crystal, symmetry, case, theory, "percentage of magnetic-ion-derived states at the poorer edge of the DMFT gap Eg, reported as 0 if Eg is zero or set by a wide band [%]", electronic heat capacity coefficient by DMFT [mJ/(mol K²)], lab value
tetragonal lanthanum cobalt copper germanide La2Co3CuGe4, P-4m2, -, r2SCAN+DMFT at 600 K with a fixed double counting, 0.00, 48, -
hexagonal Ti2CAs, P6_3/mmc, -, r2SCAN+DMFT at 600 K with a fixed double counting, 0.00, 6.76, -
Ti4Cr2Ge5, Ibam, "double counting: fixed, bands: r2scan, kelvin: 600", r2SCAN+DMFT at 600 K with a fixed double counting, 0.00, 22.2, -
Y12Co6Te, Im-3, -, PBEsol+DMFT at 600 K with a fixed double counting, 0.00, 42.9, -
Sc4CoGe8, Pmm2, -, PBEsol+DMFT at 600 K with a fixed double counting, 0.00, 13.9, -
hexagonal intermetallic Ti4Fe3Zn5, P-6m2, "double counting: fixed, bands: r2scan, kelvin: 600", r2SCAN+DMFT at 600 K with a fixed double counting, 0.00, 72, -
tetragonal yttrium manganese iron boride YMnFeB2, I-4m2, "double counting: fixed, bands: pbesol, kelvin: 600", PBEsol+DMFT at 600 K with a fixed double counting, 0.00, 39.0, -
cubic titanium iron cobalt antimonide Ti4Fe3CoSb4, P-43m, "double counting: fixed, bands: pbesol, kelvin: 600", PBEsol+DMFT at 600 K with a fixed double counting, 0.00, 102, -
rhombohedral titanium molybdenum carbide Ti3MoC4, R-3m, -, r2SCAN+DMFT at 600 K with a fixed double counting, 0.00, 4.56, -
tetragonal intermetallic Ti2Co3RhIn2, P4/nmm, "double counting: fixed, bands: r2scan, kelvin: 600", r2SCAN+DMFT at 600 K with a fixed double counting, 0.00, 41.6, -
trigonal intermetallic Co2Pt3, P-3m1, "double counting: fixed, bands: r2scan, kelvin: 600", r2SCAN+DMFT at 600 K with a fixed double counting, 0.00, 91.0, -
tetragonal intermetallic ZrTi2Bi, P4_2/mmc, "double counting: fixed, bands: pbesol, kelvin: 600", PBEsol+DMFT at 600 K with a fixed double counting, 0.00, 24.68, -
C49 TiSi2, Cmcm, -, r2SCAN+DMFT at 600 K with a fixed double counting, 0.00, 1.74, "TiSi2 (face-centred orthorhombic, Fddd): Sommerfeld coefficient = 3.36 mJ/(mol K²) (single crystal, low-temperature heat capacity)"
tetragonal intermetallic Sc5Ni2Bi, I4/mcm, -, PBEsol+DMFT at 600 K with a fixed double counting, 0.00, 28.32, -
orthorhombic titanium vanadium carbide TiV2C2, Immm, -, PBEsol+DMFT at 600 K with a fixed double counting, 0.00, 5.30, -
trigonal zirconium titanium carbide ZrTi3C2, P-3m1, -, PBEsol+DMFT at 600 K with a fixed double counting, 0.00, 10.50, -